Crystal	Space group	Method	Unscreened Drude plasma energy [eV]	Smallest principal Drude plasma energy ħω_p [eV]	Energy of the lowest plasmon mode [eV]	Solar absorptance of an opaque sample [%]	Luminous transmittance T_lum for a 10 nm thin film [%]	Bandwidth of hyperbolic dispersion [eV]
tetragonal Nb2Ru5CuB2	P4/mbm	DFT (r2SCAN)	3.43	2.67	23.89	42	13	0.00